Simulation summary

* EuPd₂As₂ [I4/mmm]: r²SCAN volume of the unit cell (Z = 2) 193.2 Å³